MACE-MPA-0 (machine-learned potential) gives InAl$_2$B$_2$Sb$_4$P (Imm2) a volume of the unit cell of 480.2 Å³ and a number of formula units Z of 2.

DFT (r2SCAN) predicts that Mg3N2 (P-3m1) has a volume of the unit cell (5 atoms) of 57.17 Å³.

DFT (PBEsol) predicts that CaAgGe (P-62m) has a volume of the unit cell (9 atoms) of 186.6 Å³.

DFT (PBE) gives NaCl-type gallium monophosphide a volume of the unit cell of 137.4 Å³ and a number of formula units Z of 4.